Computed values

With r2SCAN+rVV10, we obtain for TlLaCdCl6 in P-31c, No. 163 a field gradient Vzz (Cd) of -0.45 ×10²¹ V/m², a field gradient's asymmetry (Cd) of 0.00, a field gradient Vzz (Cl) of 5.26 ×10²¹ V/m², a field gradient's asymmetry (Cl) of 0.90, a quadrupole coupling size (Cl) of 10.4 MHz and a highest NQR line (Cl) of 5.86 MHz. Calculations on PbGd2Si2S8 in Cc with DFT-r2SCAN yield a field gradient Vzz (Pb) of 18.4 ×10²¹ V/m² and a field gradient's asymmetry (Pb) of 0.44. Calculations on C10H12N6O2 in P21/c, No. 14 with r2SCAN+rVV10 yield a field gradient Vzz (O) of -14.3 ×10²¹ V/m², a field gradient's asymmetry (O) of 0.84, a quadrupole coupling size (O) of 8.83 MHz and a highest NQR line (O) of 2.40 MHz. Calculations on Be2(BO3)(OH)·H2O in Cc, No. 9 with r2SCAN+rVV10 yield a field gradient Vzz (B) of 2.60 ×10²¹ V/m², a field gradient's asymmetry (B) of 0.01, a quadrupole coupling size (B) of 2.56 MHz and a highest NQR line (B) of 1.28 MHz. Calculations on Ag3ZnGaAl in P21/m with DFT-r2SCAN yield a field gradient Vzz (Zn) of -3.00 ×10²¹ V/m², a field gradient's asymmetry (Zn) of 0.47, a quadrupole coupling size (Zn) of 8.84 MHz, a highest NQR line (Zn) of 2.55 MHz, a field gradient Vzz (Ga) of -4.71 ×10²¹ V/m² and a field gradient's asymmetry (Ga) of 0.65. With r2SCAN+rVV10, we obtain for K8PuO6 in R-3, No. 148 a field gradient Vzz (O) of 4.01 ×10²¹ V/m², a field gradient's asymmetry (O) of 0.45, a quadrupole coupling size (O) of 2.48 MHz and a highest NQR line (O) of 0.717 MHz. With DFT-r2SCAN, we obtain for RbHgGaF6 in P312, No. 149 a field gradient Vzz (Rb) of -2.58 ×10²¹ V/m², a field gradient's asymmetry (Rb) of 0.00, a quadrupole coupling size (Rb) of 8.32 MHz, a highest NQR line (Rb) of 4.16 MHz, a field gradient Vzz (Ga) of 0.44 ×10²¹ V/m² and a field gradient's asymmetry (Ga) of 0.00. Calculations on La3Rh7Ge2 in R-3m, No. 166 with DFT-r2SCAN yield a field gradient Vzz (Ge) of -9.16 ×10²¹ V/m², a field gradient's asymmetry (Ge) of 0.00, a quadrupole coupling size (Ge) of 43.4 MHz and a highest NQR line (Ge) of 7.24 MHz. With DFT-r2SCAN, we obtain for VFePdPt in I-4m2 a field gradient Vzz (Pd) of -7.13 ×10²¹ V/m², a field gradient's asymmetry (Pd) of 0.00, a quadrupole coupling size (Pd) of 114 MHz and a highest NQR line (Pd) of 34.1 MHz. Calculations on Sr3Pt4Sn4 in I-43m, No. 217 with DFT-r2SCAN yield a field gradient Vzz (Sr) of -7.39 ×10²¹ V/m², a field gradient's asymmetry (Sr) of 0.00, a quadrupole coupling size (Sr) of 54.5 MHz, a highest NQR line (Sr) of 9.08 MHz, a field gradient Vzz (Sn) of -2.02 ×10²¹ V/m² and a field gradient's asymmetry (Sn) of 0.00. Calculations on Ta3Zn2N in P4132, No. 213 with DFT-r2SCAN yield a field gradient Vzz (Ta) of 32.3 ×10²¹ V/m², a field gradient's asymmetry (Ta) of 0.23, a quadrupole coupling size (Ta) of 2479 MHz, a highest NQR line (Ta) of 528 MHz, a field gradient Vzz (Zn) of -3.06 ×10²¹ V/m² and a field gradient's asymmetry (Zn) of 0.00. Calculations on Li4PtTiO6 in C2, No. 5 with DFT-r2SCAN yield a field gradient Vzz (Ti) of -0.42 ×10²¹ V/m², a field gradient's asymmetry (Ti) of 0.09, a quadrupole coupling size (Ti) of 2.48 MHz and a highest NQR line (Ti) of 0.532 MHz.